Simulation summary

Calculations on V2In [I4/mmm] (-3% biaxial strain in the (001) plane) with N12 yield a lowest optical phonon frequency at Γ (imaginary shown as negative) of 155.1 cm-1.